Compound & Space group & Case & Theory & Remark & Result \\
\hline
La2Mg4NiPd & Amm2 & - & r²SCAN & - & heat of formation -0.37 eV per atom \\
2H-MoSeS & P63mc & at 600 K & r2SCAN+rVV10 & - & cubic-to-harmonic force ratio in percent at classical thermal displacements 16; percent of heat-carrying phonon scattering due to four-phonon processes 4; tunnelling contribution as a percentage of thermal conductivity 0.00 \\
Cs1 K1 O5 Rb2 Sb2 & #8 & - & r²SCAN & - & minimum antimony–oxygen bond distance d$_{min}$ 1.91 Å; minimum potassium–oxygen bond distance d$_{min}$ 2.65 Å; minimum rubidium–oxygen bond distance d$_{min}$ 2.89 Å; minimum cesium–oxygen bond distance d$_{min}$ 3.07 Å \\
AuInO2 & R-3m & electrons & HSE06+SOC & - & thermoelectric power at room temperature and a carrier density of 1e+18 cm⁻³ -387 μV K⁻¹; thermoelectric power at room temperature and a carrier density of 1e+19 cm⁻³ -198 μV K⁻¹; thermoelectric power at room temperature and a carrier density of 1e+20 cm⁻³ -61 μV K⁻¹ \\
Ti2Sb & I4/mmm & - & r²SCAN & - & logarithmic volume derivative of the magnetic moment 6.19; bulk modulus −V(∂P/∂V) 108 GPa \\
CdZnTe2 & Cm & holes & r2SCAN+SOC & - & (S²σ/τ)_max at room temperature subject to abs(S) ≥ 100 μV/K 4.9 ×10¹⁰ W/(m K² s) \\
Bi1 Ca1 Sb1 Zn2 & #156 & - & HSE & - & theoretical band gap including spin-orbit coupling 0.00 eV \\
Ag2 Br1 Cs3 & #123 & - & SevenNet-l3i5 (machine-learned potential) & - & softest optical mode frequency at q = 0 (negative if unstable) 17.50 cm^-1 \\
Cs1 S6 Ta1 U1 & #149 & - & r²SCAN & - & r2SCAN E$_{g}$ w/o SOC 1.23 eV \\
Nb1 O4 Sb1 & #7 & - & r2SCANh & - & optical permittivity ε$_{opt}$ 5.43; min. optical phonon freq. (Γ point) 93 cm^-1; ω$_{max}$(Γ) with LO–TO splitting 823 cm^-1 \\
Ca1 Na1 P1 & #216 & - & GGA-PBEsol & - & G$_{VRH}$ 24.90 GPa; E$_{VRH}$ 61.73 GPa; elastic constant C$_{11}$ 78.95 GPa; elastic constant C$_{12}$ 19.81 GPa; elastic constant C$_{44}$ 22.20 GPa \\
Al7 C3 Ce4 Mo4 & #2 & - & r²SCAN & - & volumetric mass density 6.24 g/cm^3 \\
Ba2 O6 Pt1 Pu1 & #12 & - & r²SCAN & - & minimum plutonium–oxygen bond distance d$_{min}$ 1.93 Å; minimum platinum–oxygen bond distance d$_{min}$ 2.01 Å; minimum barium–oxygen bond distance d$_{min}$ 2.66 Å \\
KLi2NpBr6 & R3 & - & r2SCAN+U & - & band center ε_4p − E$_{VBM}$ of occupied Br states -2.30 eV \\
Ga1 Pd1 Y1 & #62 & - & r²SCAN & - & Y-projected mean phonon frequency 126 cm^-1; Pd-projected mean phonon frequency 112 cm^-1; Ga-projected mean phonon frequency 149 cm^-1 \\
ordered ScIn$_{1.5}$Al$_{0.5}$ & #65 & - & r²SCAN & - & spectral reflectance R(λ) at 450 nm 58 %; spectral reflectance R(λ) at 550 nm 58 %; spectral reflectance R(λ) at 633 nm 59 %; spectral reflectance R(λ) at 650 nm 60 % \\
rock-salt GeC & Fm-3m & - & HSE & - & theoretical band gap 0.00 eV \\
Sr2CaPN & P4/mmm & electrons & r2SCAN+SOC & The undoped crystal's own electrons and holes change the coefficient by 10 μV/K or more up to 10¹⁸ per cm³ at 900 K, and the second set's often at heavier doping and lower temperature too. Those values hang on the gap, and on giving electrons and holes the same relaxation time. r2SCAN usually makes a gap too narrow. HSE06 gives these bands a gap of 1.06 eV & (S²σ/τ)_max at room temperature subject to abs(S) ≥ 100 μV/K 1.9 ×10¹⁰ W/(m K² s); (S²σ/τ)_max at T = 600 K subject to abs(S) ≥ 100 μV/K 8.7 ×10¹⁰ W/(m K² s); (S²σ/τ)_max at T = 900 K subject to abs(S) ≥ 100 μV/K 24 ×10¹⁰ W/(m K² s) \\
AlTaO4 & I41md & Ta vacancy, in the growth that favours it most & r2SCAN with HSE06 band edges & further charges may be stable & formation energy (charge -3, Fermi level at VBM) 12.52 eV; formation energy (charge -4, Fermi level at VBM) 14.81 eV; formation energy (charge -5, Fermi level at VBM) 17.39 eV \\
F6 Rh1 Zn1 & #148 & - & PBEsol+U & - & strongest infrared line wavenumber 563 cm^-1; absolute infrared intensity of the most intense band 1177 km/mol; sum of IR intensities 2402 km/mol; frequency of the highest polar LO mode 647 cm^-1 \\
K1 O2 Pa1 Se1 & #99 & - & r2SCAN shifted to the HSE06 gap+SOC & - & static index of refraction (electronic only) 2.16; optical permittivity ε$_{opt}$ 4.66; n at 589 nm 2.27; long-wavelength refractive-index anisotropy 0.363; birefringence Δn at 589 nm 0.476; Abbe number (ν$_{d}$) 13 \\
Au1 O6 Sm3 & #2 & - & r²SCAN & has imaginary modes & largest imaginary phonon frequency -31 cm^-1; max. phonon frequency 670 cm^-1; zone-center wavenumber ν$_{LO}$ of the highest longitudinal mode 670 cm^-1 \\
TlGa3Al3Sb7 & R3m & - & PET-OMat-S+D3(BJ) (machine-learned potential) & - & softest optical mode frequency at q = 0 (negative if unstable) 19.94 cm^-1 \\
Lu2InS & R-3m & - & GGA-PBEsol & - & DOS within ~0.2 eV of E$_{F}$ 0.394 states/eV per atom; mean magnitude of the group velocity on the Fermi surface 5.633 10⁵ m/s; G$_{VRH}$ 41.99 GPa; E$_{VRH}$ 107.3 GPa; elastic constant C$_{11}$ 135.2 GPa; elastic constant C$_{12}$ 35.30 GPa \\
Fe1 Li4 Nb1 O6 & #5 & - & HSE & - & theoretical band gap 3.77 eV \\
GaSbP (P content 37.8%) & #216 & disordered solid solution & r2SCAN+rVV10 & - & heat of formation -0.27 eV per atom \\
silicon yttrium aluminum oxide glass (Y/(Si+Y+Al) = 0.25, Al/(Si+Y+Al) = 0.12) & - & - & r2SCAN+rVV10 & a learned potential made the glass & specific heat capacity in the harmonic approximation at 500 K 0.792 J/(g K); specific heat capacity in the harmonic approximation at 600 K 0.837 J/(g K) \\
C$_{34}$H$_{20}$ & #5 & - & r2SCAN+rVV10 & - & minimum carbon–hydrogen bond distance d$_{min}$ 1.06 Å; NN C–C separation 1.21 Å \\
Nb3 S6 Sr1 & #193 & - & r²SCAN & - & Re(ε) at 633 nm 13; imaginary part of the relative permittivity at 633 nm 2.5 \\
CNOF5 & P1 & - & r2SCAN+rVV10 & - & cell volume per atom 13.2 Å^3/atom \\
ordered Mg$_{0.125}$Cd$_{0.875}$Te & #216 & Fe replacing Mg & r2SCAN+rVV10 with HSE06 band edges & - & E$_{ZPL}$ (electron capture, initial charge +1) 1.28 eV; d$_{FC}$ (electron capture, initial charge state +1) 0.14 eV; mean energy of the phonons coupled to electron capture by a center of charge +1 17 meV; lower-bound Huang-Rhys factor for capture of an electron by the defect with charge +1 8.3; classical barrier height E$_{b}$ for radiationless electron capture at defect charge +1 2.29 eV; luminescence band maximum for radiative capture of an electron by the defect with charge +1 1.14 eV \\
Cd3 Mg2 S1 Te4 & #160 & - & PET-OMAD-S (machine-learned potential) & - & elastic constant C$_{44}$ 11.09 GPa; Poisson's ratio (Hill) 0.353; polycrystalline longitudinal elastic wave velocity v$_{l}$ 3.458 km s⁻¹; speed of sound (shear waves, polycrystal) 1.646 km s⁻¹; elastic Debye temperature θ$_{D}$ 174.3 K \\